First-principles data

According to DFT (r2SCAN), GaAuO2 (No. 194) (at 600 K) has a frequency below which heat is carried (50%) of 76 cm-1 and a frequency below which heat is carried (90%) of 226 cm-1.